First-principles data

| formula | symmetry | case | method | remark | result |
|---|---|---|---|---|---|
| 2H-MoS2 | P63/mmc | Pt on Mo's site | HSE06 | - | (+/0) thermodynamic transition level above the valence band edge 0.02 eV; donor ionization energy (+/0) 1.43 eV; acceptor ionization energy (0/-) 0.69 eV; (0/-) thermodynamic transition level below the conduction band edge 0.77 eV; (-/2-) thermodynamic transition level above the valence band edge 1.45 eV; (-/2-) thermodynamic transition level below the conduction band edge 0.01 eV |
| CaAgSbTe3 | P21/m, no. 11 | tellurium vacancy, 2e (0.74, 0.25, 0.99) | HSE06 | further charges may be stable | (2+/0) thermodynamic transition level above the valence band edge 0.47 eV; (2+/0) thermodynamic transition level below the conduction band edge 0.74 eV |
| monoclinic ZrO2 | P21/c | C on O's site next to Ta on Zr's site | r²SCAN | the host may rearrange around C_O–Ta_Zr(+7); C_O–Ta_Zr(+7) may not be converged | (7+/5+) thermodynamic transition level above the valence band edge 1.21 eV |
| ordered Ba0.5Ca0.5O | Pnma, no. 62 | chlorine substitutional on oxygen, multiplicity 4, Wyckoff letter c, fractional position 0.16, 0.25, 0.75 | HSE06 | further charges may be stable | (+/0) thermodynamic transition level above the valence band edge 4.24 eV; donor ionization energy (+/0) 0.03 eV |